Computed values

Calculations on the V<sub>Hg</sub> defect in ordered Hg<sub>0.75</sub>Cd<sub>0.25</sub>S [I-42m, no. 121] (Wyckoff 4d, x = 0, y = 0.5, z = 0.25, most favourable chemical potentials for this defect) with r²SCAN+rVV10 with HSE06 band edges (remark: further charges may be stable) yield a defect formation energy at the valence band maximum (q = +4) of 0.35 eV, a defect formation energy at the valence band maximum (q = +2) of 0.74 eV, a defect formation energy at the valence band maximum (q = 0) of 1.53 eV and a defect formation energy at the valence band maximum (q = -2) of 2.75 eV.
With r2SCAN, we obtain for Zr<sub>10</sub>Al<sub>3</sub>Sb<sub>3</sub> [P-62m, no. 189] a C<sub>11</sub> of 210 GPa, a C<sub>12</sub> of 97.3 GPa, a C<sub>13</sub> of 49.0 GPa, a C<sub>33</sub> of 211 GPa and a C<sub>44</sub> of 61.1 GPa.
With PET-OMat-S (machine-learned potential), we obtain for WSi<sub>2</sub>C<sub>3</sub> [Imm2, no. 44] (-0.75% uniaxial strain parallel to [001]) a frequency of the lowest Γ-point optical mode (negative values denote imaginary frequencies) of 146.0 cm⁻¹.
Calculations on Ti<sub>4</sub>RuPd [P4/mmm, no. 123] ((001)-plane biaxial strain: -2%) with PBEsol (remark: without LO-TO splitting) yield a maximum zone-center phonon frequency (no LO-TO splitting) of 330 cm⁻¹.